Within r2SCAN, Li5GaS4 (P2_1/m) is found to have an elastic modulus c44 of 15.3 GPa, an elastic modulus c55 of 20.6 GPa, an elastic modulus c66 of 19.1 GPa, an elastic modulus c15 of 0.8 GPa, an elastic modulus c25 of -10.3 GPa and an elastic modulus c35 of 11.6 GPa.
Nb3Mo7 (C2/m) was studied in r2SCAN, where its elastic modulus c44 equals 141 GPa, its elastic modulus c55 equals 100 GPa, its elastic modulus c66 equals 87.4 GPa, its elastic modulus c15 equals -35.8 GPa, its elastic modulus c25 equals 21.0 GPa and its elastic modulus c35 equals 14.8 GPa.
ordered Ti2Ga0.5Al0.5O (P-6m2) was studied in r2SCAN, where its elastic modulus c11 equals 291 GPa, its elastic modulus c12 equals 82.8 GPa, its elastic modulus c13 equals 120 GPa, its elastic modulus c33 equals 295 GPa and its elastic modulus c44 equals 112 GPa.
Within r2SCAN, Sr2Cu(SeO3)3 (P-1) is found to have an elastic modulus c45 of -5.3 GPa, an elastic modulus c46 of -0.8 GPa and an elastic modulus c56 of -4.1 GPa.
Within r2SCAN, Mg4Zn3Sb2O12 (C2/c) is found to have an elastic modulus c11 of 221 GPa, an elastic modulus c12 of 112 GPa, an elastic modulus c13 of 113 GPa, an elastic modulus c22 of 214 GPa, an elastic modulus c23 of 110 GPa and an elastic modulus c33 of 207 GPa.
Within r2SCAN, Ca3Al2Si4 (C2/m) is found to have an elastic modulus c11 of 74.2 GPa, an elastic modulus c12 of 56.3 GPa, an elastic modulus c13 of 25.7 GPa, an elastic modulus c22 of 146 GPa, an elastic modulus c23 of 20.9 GPa and an elastic modulus c33 of 133 GPa.
La3CoO6 (Cmc21) was studied in r²SCAN+U and HSE06, where its elastic modulus c44 equals 41.4 GPa, its elastic modulus c55 equals 38.0 GPa and its elastic modulus c66 equals 33.6 GPa.
MgPd2As (Pnma) was studied in r2SCAN, where its elastic modulus c44 equals 53.4 GPa, its elastic modulus c55 equals 22.1 GPa and its elastic modulus c66 equals 41.3 GPa.
Within r2SCAN, Ca2Pt4CuGa3 (P-4m2) is found to have an elastic modulus c11 of 149 GPa, an elastic modulus c12 of 95.4 GPa, an elastic modulus c13 of 109 GPa, an elastic modulus c33 of 177 GPa, an elastic modulus c44 of 34.3 GPa and an elastic modulus c66 of 49.7 GPa.
CaTiVIr2 (I-4m2) was studied in r2SCAN, where its elastic modulus c11 equals 195 GPa, its elastic modulus c12 equals 131 GPa, its elastic modulus c13 equals 118 GPa, its elastic modulus c33 equals 221 GPa, its elastic modulus c44 equals 46.5 GPa and its elastic modulus c66 equals 68.9 GPa.
Within r2SCAN, MnFeAl12 (Amm2) is found to have an elastic modulus c11 of 170 GPa, an elastic modulus c12 of 46.9 GPa, an elastic modulus c13 of 77.0 GPa, an elastic modulus c22 of 240 GPa, an elastic modulus c23 of 33.4 GPa and an elastic modulus c33 of 217 GPa.
AgAu6In (Amm2) was studied in r2SCAN, where its elastic modulus c44 equals 22.2 GPa, its elastic modulus c55 equals 23.7 GPa and its elastic modulus c66 equals 29.5 GPa.